Computed values

At the r2SCAN meta-GGA level, tetragonal Ni7ZnP2 (I4/mmm, #139) shows a magnetic moment of 0.00 μB/formula unit.
According to HSE06 hybrid DFT, tetragonal CeAu2Si2 (I4/mmm, #139) (remark: other calculations of this phase find no net moment) has a net magnetic moment of 1.07 μB/formula unit.
According to r2SCAN meta-GGA, trigonal Ti7W6O30 (P3, #143) (remark: the magnetic order is undecided) has a net moment of 1.69 μB/formula unit.
According to r2SCAN+rVV10, triclinic In8Al4SbAs11 (P1, #1) has a net magnetic moment of 0.00 μB per formula unit.
At the r2SCAN+rVV10 level, tetragonal Cu3Ga2Sb3 (P4/mmm, #123) shows a total spin moment of 0.00 μB/formula unit.
At the r2SCAN+rVV10 level, monoclinic Hg2Al2Te5 (C2, #5) shows a magnetic moment of 0.00 μB per formula unit.
According to r2SCAN+D3(BJ), monoclinic V2CrS6 (C2/m, #12) (remark: another spin order may be lower) has a magnetic moment of 4.13 μB per formula unit.
According to revTPSS, tetragonal Pb2ZrRuO6 (I4/m, #87) (remark: another spin order may be lower) has a net moment per formula unit of 2.0 μB.
According to r2SCAN meta-GGA, rhombohedral NiFe (R-3m, #166) has a total magnetic moment per formula unit of 3.46 μB.
At the r2SCAN+rVV10 level, trigonal Ba3HgCd5P6 (P31m, #157) shows a net moment of 0.00 μB/formula unit.
According to r2SCAN meta-GGA, triclinic Ag2CuCdCl6 (P1, #1) has a net moment of 0.00 μB/formula unit.
According to AM05, rhombohedral Ni2FeTaO6 (R3, #146) (remark: other calculations of this phase find no net moment) has a total magnetic moment of 4.96 μB/formula unit.
According to r2SCAN+rVV10, Nd2HgO4 (C2/m) (remark: 4f moments left out) has a net magnetic moment of 0.00 μB per formula unit.
According to r2SCAN+U, monoclinic lead iron tantalate (C2, #5) has a net moment per formula unit of 0.00 μB.
According to r2SCAN meta-GGA, rhombohedral V7Mo (R-3m, #166) has a total magnetic moment per formula unit of 0.00 μB.
At the r2SCAN meta-GGA level, tetragonal Zr2Cu2In (P4/mbm, #127) shows a net magnetic moment of 0.00 μB/formula unit.